Simulation summary

1. FeHfO₆Sr₂ [C2/m]: r²SCAN+U calculated Eg 0.00 eV
2. ordered RbZnAs₀.₅P₀.₅ [P6̄m2], Ba replacing Rb (BaRb), defect formation energy minimized over growth conditions: r²SCAN+rVV10 with HSE06 band edges defect formation energy E^f for a mid-gap Fermi level 0.45 eV
3. Hf₄MoPd₃ [P4/mmm]: r2SCAN elastic constant C11 207 GPa, elastic constant C12 134 GPa, elastic constant C13 141 GPa, elastic constant C33 199 GPa, elastic constant C44 46.5 GPa, elastic constant C66 48.6 GPa
4. Se₂Sr [C2/c]: r²SCAN+rVV10 shifted to the HSE06 gap n(589 nm, E ⊥ ab) 2.22, refractive index along the b axis at 589 nm 3.35, real part of the refractive index for E ∥ a at 589 nm 5.62
5. NiPdAu [P4/nmm]: r2SCAN ρλ along the worst axis 11.8 ×10⁻¹⁶ Ω m², transport spin polarization Pt 30 %
6. C₆H₁₁BrN₂O [P1̄]: r²SCAN+rVV10 C 2p orbital occupancy per atom 2.8, barycentre of the filled part of the C 2p band referenced to the valence band edge Ev -5.31 eV, H 1s orbital occupancy per atom 0.6, barycentre of the filled part of the H 1s band referenced to the valence band edge Ev -6.32 eV, O 2p orbital occupancy per atom 5.0, barycentre of the filled part of the O 2p band referenced to the valence band edge Ev -4.15 eV
7. BaCa₅Te₆ [C2/m], Ca self-interstitial (Caᵢ), defect formation energy minimized over growth conditions: r²SCAN+rVV10 with HSE06 band edges (remark: further charges may be stable) defect formation energy E^f for a mid-gap Fermi level 1.19 eV
8. BaCdOSe [P63mc]: PBEsol softest optical mode frequency at q = 0 (negative if unstable) 40.86 cm^-1, average electronic part of the relative permittivity 5.703, mean κ_lat (T = 300 K) 2.855 W/m-K, κph(300 K) perpendicular to the c axis 3.269 W/m-K, c-axis κ_lat at 300 K 2.027 W/m-K, Tr(κL)/3 at 300 K with zero isotopic mass variance 2.884 W/m-K
9. Fe₄Pd₅ [P6₃/mcm]: r²SCAN with spin–orbit coupling MAE/V -0.24 MJ/m³, E_MAE -0.047 meV per magnetic atom, spin part of the magnetisation 1.32 T
10. ordered Mg₀.₈Cd₀.₂Se₀.₄Te₀.₆ [R3m]: PBEsol enthalpy of formation -0.84 eV atom⁻¹
11. BaLi₃Mg [Cmcm]: r²SCAN+rVV10 D_calc 2.03 g/cc, decomposition energy (negative if stable) 32 meV per atom, cohesive energy 1.78 eV atom⁻¹, electronic density of states at the Fermi level N(EF) 0.68 per eV per atom
12. NbPd6Sn [P4/mmm], neutral Nb vacancy, 32-atom cell, from the pure elements: PET-OMAD-S (machine-learned potential) defect formation enthalpy ΔHf 1.71 eV
13. AsBaSe₃ [P2₁/c]: r²SCAN+rVV10 Ba RMS displacement per axis at 0 K 0.044 Å, As RMS displacement per axis at 0 K 0.042 Å, Se RMS displacement per axis at 0 K 0.049 Å
14. rhombohedral BaO₃Ti [R3m], under biaxial strain of +1.6% in the (112̄0) plane: r2SCAN softest optical mode frequency at q = 0 (negative if unstable) 153.2 cm^-1, average electronic part of the relative permittivity 5.054, orientationally averaged refractive index in the long-wavelength limit 2.248 [experiment: unstrained BaO3Ti (P4mm): electronic permittivity = 5.76 (square of refractive index), refractive index = 2.4 (average)]
15. rhombohedral Lu₆MoO₁₂: HSE06 calculated direct gap Eg,dir 3.706 eV
16. ErPPd [Pnma]: r2SCAN ratio of absorption cross-section to particle volume for a small sphere suspended in water at wavelengths of 400 to 700 nm 9.8 μm²/μm³, ratio of absorption cross-section to particle volume for a small sphere suspended in water at wavelengths of 700 to 1350 nm 2.7 μm²/μm³